First-principles data

Within r2SCAN with HSE06 band edges, a Nb monovacancy (V<sub>Nb</sub>) in Nb<sub>2</sub>Pd<sub>3</sub>Se<sub>8</sub> [Pbam, No. 55] (in the growth that favours it most) is found to have a formation energy with Fermi level in mid gap of 2.51 eV.
A vanadium monovacancy (v<sub>V</sub>) in Mg<sub>2</sub>VN<sub>3</sub> [Cmc2<sub>1</sub>, No. 36] (in the growth that favours it most) was studied in r2SCAN with HSE06 band edges (remark: further charges may be stable), where its formation energy with Fermi level in mid gap equals 6.02 eV.
A F substitutional on S (F<sub>S</sub>) in ordered AgGaTe<sub>0.5</sub>S<sub>1.5</sub> [C2, No. 5] (site 4c at 0.25 0.71 0.7, in the growth that favours it most) was studied in r2SCAN with HSE06 band edges, where its formation energy with Fermi level in mid gap equals 0.99 eV.
Within r2SCAN with HSE06 band edges, a N substitutional on O (N<sub>O</sub>) in alumotantite (aluminium tantalate) (site 8d at 0.23 0.19 0.08, in the growth that favours it most) is found to have a formation energy with Fermi level in mid gap of 2.05 eV.
Within r2SCAN+rVV10 with HSE06 band edges, a Si substitutional on Ga (Si<sub>Ga</sub>) in HgGa<sub>4</sub>As<sub>4</sub>Se [R3m, No. 160] (site 3a at 0 0 0.4, in the growth that favours it most) is found to have a formation energy with Fermi level in mid gap of 0.25 eV.
A H interstitial defect (H<sub>i</sub>) in Heusler Ru<sub>2</sub>TiSn (in the growth that favours it most) was studied in r2SCAN with HSE06 band edges, where its formation energy with Fermi level in mid gap equals 2.06 eV.
Interstitial S (S<sub>i</sub>) in CdBeS<sub>2</sub> [Pna2<sub>1</sub>, No. 33] (in the growth that favours it most) was studied in r2SCAN with HSE06 band edges, where its formation energy with Fermi level in mid gap equals 2.11 eV.
Al on Zn's site in Zn2GeSiN4 [P21] (site 2a at 0.41 0.5 0.88, in equilibrium with the phases into which the crystal would decompose) was studied in r2SCAN with HSE06 band edges, where its formation energy with Fermi level in mid gap equals 0.11 eV.